Computed values

We ran DFT-r2SCAN on LiLa2Rh4As3 (P-4m2) and found that its nearest-neighbour bond length d(Rh–As) is 2.42 Å, its nearest-neighbour bond length d(Li–Rh) is 2.51 Å and its nearest-neighbour bond length d(La–Rh) is 3.15 Å.
When KHg2RuCl8 (P-1, triclinic) is calculated with r2SCAN+rVV10, the nearest-neighbour bond length d(Ru–Cl) is 2.34 Å, the nearest-neighbour bond length d(Hg–Cl) is 2.56 Å and the nearest-neighbour bond length d(K–Cl) is 3.07 Å.
When Rb2HgO2 (I4/mmm) is calculated with DFT-r2SCAN, the nearest-neighbour bond length d(Hg–O) is 1.97 Å and the nearest-neighbour bond length d(Rb–O) is 2.77 Å.
We ran DFT-r2SCAN on La2Ni5Si4 (Fmmm) and found that its nearest-neighbour bond length d(Ni–Si) is 2.26 Å and its nearest-neighbour bond length d(La–Ni) is 3.16 Å.
When Ba2YCu2CoO7 (Pmmm, orthorhombic) is calculated with DFT-r2SCAN, the nearest-neighbour bond length d(Co–O) is 1.77 Å, the nearest-neighbour bond length d(Cu–O) is 1.93 Å, the nearest-neighbour bond length d(Y–O) is 2.40 Å and the nearest-neighbour bond length d(Ba–O) is 2.76 Å.
We ran DFT-r2SCAN on NaTlSO4 (P31c) and found that its nearest-neighbour bond length d(S–O) is 1.48 Å, its nearest-neighbour bond length d(Na–O) is 2.20 Å and its nearest-neighbour bond length d(Tl–O) is 2.81 Å.
When K2B2S7 (C2/c, monoclinic) is calculated with DFT-r2SCAN, the nearest-neighbour bond length d(B–S) is 1.91 Å and the nearest-neighbour bond length d(K–S) is 3.22 Å.
When CdH2SeBr2 (Cmc21, orthorhombic) is calculated with r2SCAN+rVV10, the nearest-neighbour bond length d(H–Se) is 1.48 Å, the nearest-neighbour bond length d(H–Br) is 2.65 Å and the nearest-neighbour bond length d(Cd–Br) is 2.71 Å.
When Ba2AuGa5 (Cmcm) is calculated with DFT-r2SCAN, the first-neighbor distance r(Ga–Ga) is 2.50 Å, the nearest-neighbour bond length d(Au–Ga) is 2.62 Å and the nearest-neighbour bond length d(Ba–Ga) is 3.46 Å.
When NaTlHgF6 (P42nm) is calculated with DFT-r2SCAN, the nearest-neighbour bond length d(Tl–F) is 2.17 Å, the nearest-neighbour bond length d(Na–F) is 2.25 Å and the nearest-neighbour bond length d(Hg–F) is 2.27 Å.
When LaAuGa3 (I-4m2, tetragonal) is calculated with DFT-r2SCAN, the first-neighbor distance r(Ga–Ga) is 2.49 Å, the nearest-neighbour bond length d(Au–Ga) is 2.61 Å and the nearest-neighbour bond length d(La–Ga) is 3.31 Å.
When LaYPd2Ga2 (P-3m1) is calculated with DFT-r2SCAN, the nearest-neighbour bond length d(Pd–Ga) is 2.60 Å, the nearest-neighbour bond length d(Y–Pd) is 3.05 Å and the nearest-neighbour bond length d(La–Ga) is 3.30 Å.